Calculations on 1L-ScOBr/1L-WSTe with r2SCAN+rVV10 yield an E$_{b}$ of 12.7 meV Å⁻², an interlayer spacing of 3.71 Å and an interface dipole potential step of -0.0404 eV.

Calculations on YMgAlSe$_{4}$ (Imma) with r2SCAN+rVV10 yield a calculated minimum direct band gap of 1.02 eV.

With r²SCAN, we obtain for Ba4CuAgAu2O8 (I4/mmm) an a-axis lattice constant of 5.547 Å, a lattice parameter c of 18.26 Å, a ρ of 7.347 g/cm^3 and an average distance from each atom to its closest neighbor of 2.156 Å.

With HSE06, we obtain for Mg19Sn2In3 (P1) (far pair) a DOS within ~0.4 eV of E$_{F}$ of 0.359 states/eV per atom.

With r2SCAN+U shifted to the HSE06 gap, we obtain for SrMnSi$_{4}$O$_{10}$ (P4/ncc) a long-wavelength refractive index of 1.58, an electronic dielectric constant of 2.50, a real refractive index (589 nm) of 1.59, a zero-frequency electronic birefringence Δn(0) of 0.006, a birefringence at a wavelength of 589 nm of 0.007 and a constringence of 66.

With r2SCAN+U, we obtain for BaCa$_{2}$V$_{18}$O$_{48}$ (P$\bar{1}$) a shear modulus μ of 25 GPa and an elastic modulus of 63 GPa.

Calculations on PtPd$_{4}$Bi (C2/m) with HSE06 (remark: doubtful: it includes the strain energy of another functional's geometry) yield a formation enthalpy of -0.31 eV/atom.

With r2SCAN+rVV10, we obtain for Tl$_{2}$BaTe$_{2}$ (R$\bar{3}$m) a shortest Tl–Te distance of 3.25 Å and a shortest Ba–Te distance of 3.48 Å.

Calculations on C$_{18}$H$_{16}$B$_{2}$F$_{8}$N$_{4}$ (P$\bar{1}$) with HSE06 yield a calculated minimum direct band gap of 2.86 eV and a calculated band gap with SOC of 2.83 eV.

Calculations on FeV2O4 (Fd-3m) with HSE06+D3 (remark: D3 may have made this false) yield a formation enthalpy of -2.43 eV/atom.

Calculations on cubic MgAg (110) on an orthorhombic Ag$_{2}$GeS$_{3}$ (100) substrate with r2SCAN+rVV10 (remark: this method failed a lab check: work of separation) yield a work of separation of 0.94 J m-2.

With PBEsol, we obtain for HfSnO$_{4}$ (C2/c) (+1.5% isotropic strain within the (100) plane) a lowest optical phonon frequency at Γ (imaginary shown as negative) of 101.3 1/cm, a one-third of the trace of the high-frequency dielectric tensor of 5.068 and a static refractive index n(0) averaged over directions of 2.251.

With r2SCAN+rVV10, we obtain for zircon-type CaCrO$_{4}$ (101) on a monoclinic Ga$_{2}$O$_{3}$ (100) substrate a work of separation of 0.71 J m-2, a shortest interatomic distance across the interface of 2.06 Å and an interfacial dipole energy of -1.18 eV.

Calculations on GeSi$_{3}$C$_{3}$Sn (Pmm2) with HSE06 yield a calculated band gap E$_{g}$ of 0.00 eV.

Calculations on ZnAlAsTe(01$\bar{1}$8) surface (R3m) with r2SCAN+rVV10 yield an E$_{surf}$ of 0.66 J m-2.

Calculations on Ta$_{2}$VMo$_{3}$ (P4/mmm) with r²SCAN yield a resistivity ρ at 300 K of 6.2 uOhm cm.